- TiNi2Al (space group Fm-3m): rev-vdW-DF2 cell volume (16 atoms) 201.5 Å³
- trirutile-type NiSb₂O₆: r2SCAN volume of the conventional unit cell (18 atoms) 200.5 Å³
- RbTlO₂ (space group R-3m): PBE unit cell volume (hexagonal axes) 210.6 Å³, number of atoms in the cell 12
- YOs2GeP (space group I4mm): MACE-MPA-0 (machine-learned potential) cell volume (Z = 2) 168.9 Å³
- C54 TiSi2 (space group Fddd): MS2 unit cell volume (24 atoms) 334.6 Å³, volume per atom 13.94 Å³
- NaNbO3 (space group Pm-3m): LDA unit cell volume (Z = 1) 60.06 Å³
- AlGa₃O₄F₄ (space group P3m1): vdW-DF3-opt2 cell volume 138.9 Å³, number of formula units Z 1
- NaRhS₂ (space group P-3m1): PBEsol unit cell volume 70.16 Å³, number of atoms in the cell 4
- ordered Cs₀.₂₅K₀.₂₅Rb₀.₅BrF (space group Amm2): r2SCAN unit-cell volume 655.7 Å³, number of atoms in the cell 24, volume per atom 27.32 Å³
- Sn8S4SeTe3 (space group C2/m): MACE-MPA-0 (machine-learned potential) cell volume 903.4 Å³, number of formula units Z 2, volume per atom 28.23 Å³
- AlGa₃P₂Sb₂ (space group C2): HSE06 cell volume V 389.0 Å³, number of formula units Z 2
- LiNiO₂ (space group I4₁/amd): r2SCAN unit cell volume (Z = 8) 264.3 Å³, volume per atom 8.260 Å³
- Mn₆SiGe₂ (space group P-62m): HSE06 (remark: doubtful) cell volume V 142.4 Å³, number of formula units Z 1, volume per atom 15.82 Å³
- ScNi₄B (space group P6/mmm): r2SCAN cell volume (12 atoms) 137.2 Å³
- Hf₅CuSb₃ (space group P6₃/mcm): r2SCAN unit cell volume (18 atoms) 360.0 Å³, volume per atom 20.00 Å³
- ZnIn2SnP4 (space group I-42m): r2SCAN unit cell volume 386.6 Å³, number of atoms in the cell 16
- CuAuSn (space group I4/mmm): HSE06 cell volume V (Z = 4) 219.1 Å³
- Cr₅Ir₆Al (space group Immm): r2SCAN cell volume 327.1 Å³, number of atoms in the cell 24, volume per atom 13.63 Å³
- W3MoO8 (space group P-6m2): rVV10 unit cell volume 140.6 Å³, number of formula units Z 1
- MgSnCTe (space group R3m): PBEsol unit cell volume (hexagonal axes, Z = 3) 289.2 Å³, volume per atom 24.10 Å³
- Ni2Ge (space group P-62m): r2SCAN unit-cell volume (Z = 3) 105.2 Å³
- RbSr₂BiO₅ (space group Immm): r2SCAN unit-cell volume 310.3 Å³, number of atoms in the cell 18
- Ba₄ZrTaRu₂O₁₂ (space group R-3m): MACE-MPA-0 (machine-learned potential) cell volume V (hexagonal axes, 60 atoms) 891.0 Å³, volume per atom 14.85 Å³
- NbW (space group Cmm2): MACE-MPA-0 (machine-learned potential) cell volume V 204.8 Å³, number of formula units Z 6, volume per atom 17.06 Å³
- Ba₈AgP₅ (space group I-4): r2SCAN+rVV10 unit cell volume 936.9 Å³, number of formula units Z 2, volume per atom 33.46 Å³
- BaCa3Rh6Cu2 (space group R3m): HSE06 unit-cell volume (hexagonal axes) 647.0 Å³, number of atoms in the cell 36
- SnO₂ (space group Fd-3m): MACE-MPA-0 (machine-learned potential) conventional cell volume 720.6 Å³, number of formula units Z 8
- ordered MgLaAuSi₁.₅Ge₀.₅ (space group C2): HSE06 cell volume V (20 atoms) 403.3 Å³
- Na2ZnTiTe4 (space group I-4): r2SCAN cell volume V 559.9 Å³, number of formula units Z 2
- dolomite-type MgCd(CO₃)₂ (space group R-3): r2SCAN+rVV10 volume of the unit cell (hexagonal axes) 305.1 Å³, number of formula units Z 3
- LaCo₃ (space group R-3m): r2SCAN cell volume (hexagonal axes, Z = 3) 217.3 Å³
- TaCoNiAl (space group F-43m): EAM (force field) unit cell volume (16 atoms) 219.3 Å³